1. bismuth ruthenium iron oxide (Bi2RuFeO6) in P4/mmm: DFT (PBEsol) atomic volume 11.8 Å3/atom